DFT results

Q: What does HSE06 give for orthorhombic La₃SnS₆ (lanthanum tin sulfide) (No. 36)?
A: The calculated Eg (with SOC) is 0.00 eV.